rVV10 run on C10H6Br2CuI4N2 (space group P-1) finished: maximum local spin moment = 0.463 Bohr magnetons
LAK run on B13O2 (space group R-3m) (remark: doubtful: the average over energy may be far from the value at the Fermi level itself, and can even change the other way) finished: electronic DOS in a window of about ±0.4 eV centered on the Fermi energy = 0.169 states/eV per atom
PBEsol run on NdTe2 (neodymium ditelluride) (space group P4/nmm) finished: ΔHf = -1.3 eV atom⁻¹
r2SCAN+rVV10 run on BiInTe (space group Pnma) finished: mean on-site force constant Φii of Bi = 93 N/m, mean on-site force constant Φii of In = 97 N/m, mean on-site force constant Φii of Te = 87 N/m
r2SCAN+rVV10 run on amorphous Sb29Ge10Se61 (remark: a learned potential made the glass) finished: high-frequency dielectric constant = 9.46, εs = 23.9
PBEsol run on (100) Al2Rh2Sr surface (space group P4/nmm), 6.5-Å-thick slab finished: electron work function = 3.8 eV
HSE06 run on Nb2Pd3Pt (space group Pmm2) (remark: doubtful: it includes the strain energy of another functional's geometry) finished: ΔHf = -0.6 eV atom⁻¹
r2SCAN run on A15 Mo3Sn finished: ΔHf = 0.1 eV atom⁻¹
HSE06 run on Cl6SnV (space group P-31c) finished: largest magnitude of the magnetisation integrated over one V-centred atomic sphere = 2.42 Bohr magnetons
revTPSS run on Cs2Hg3I8 (space group Cm) (remark: it relaxed far from the starting structure) finished: ΔHf = -0.7 eV atom⁻¹
r2SCAN+SOC run on Pr2O2S (space group P-3m1) finished: calculated bandgap energy = 0.0 eV
HSE06 + SOC run on Ba3CaO6Pd (space group R-3c), hole transport finished: Seebeck coefficient at 600 K and a carrier concentration of 1e+18 cm⁻³ = 718 μV K⁻¹, Seebeck coefficient at 600 K and a carrier concentration of 1e+19 cm⁻³ = 520 μV K⁻¹, Seebeck coefficient at 600 K and a carrier concentration of 1e+20 cm⁻³ = 324 μV K⁻¹, Seebeck coefficient at 600 K and a carrier concentration of 1e+21 cm⁻³ = 146 μV K⁻¹
r2SCAN run on FeNi5Pt6 (space group Immm) finished: ΔHf = -0.2 eV atom⁻¹
r2SCAN+rVV10 run on Hg2O3Zn (space group P21/c) finished: net spin moment = 0.0 Bohr magnetons per atom
HSE06 run on Al2CuRu (space group Fm-3m) finished: electronic DOS in a window of about ±0.2 eV centered on the Fermi energy = 0.300 states/eV per atom, Fermi velocity averaged over the Fermi surface = 9.312 10⁵ m/s
r2SCAN run on GaPt3V12 (space group Pmmm) finished: V 3d orbital occupancy per atom = 4.0, mean energy of the filled vanadium 3d states measured from the Fermi level = -1.76 eV, Pt 5d orbital occupancy per atom = 8.7, mean energy of the filled platinum 5d states measured from the Fermi level = -4.90 eV, Ga 4s orbital occupancy per atom = 1.2, mean energy of the filled gallium 4s states measured from the Fermi level = -7.44 eV